- MgHfIrZn in F$\bar{4}$3m, #216: PBEsol cell volume V (16 atoms) 260.6 Å³, volume per atom 16.28 Å³
- LuSbO$_{3}$ in R3m, #160: PBEsol unit cell volume (hexagonal axes, 15 atoms) 248.2 Å³, volume per atom 16.55 Å³
- Mg$_{3}$Y$_{6}$Al$_{2}$In in Immm, #71: PET-OMAD-S (machine-learned potential) cell volume V (24 atoms) 592.7 Å³, volume per atom 24.70 Å³
- InGe$_{2}$ in C2/m, #12: HSE06 unit cell volume 127.8 Å³, number of atoms in the cell 6, volume per atom 21.30 Å³
- GdScN$_{2}$ in R$\bar{3}$m, #166: r2SCAN unit-cell volume (hexagonal axes, Z = 3) 160.1 Å³
- HgBe$_{4}$S$_{5}$ in I$\bar{4}$m2, #119: PET-MAD-S 1.6+D3(BJ) (machine-learned potential) conventional cell volume 321.8 Å³, number of atoms in the cell 20
- Y2CuZnBi2O2 in P-4m2: r2SCAN unit cell volume (Z = 1) 159.6 Å³
- BeCdHg$_{3}$Te$_{5}$ in P1, #1: r2SCAN cell volume 323.1 Å³, number of atoms in the cell 10, volume per atom 32.31 Å³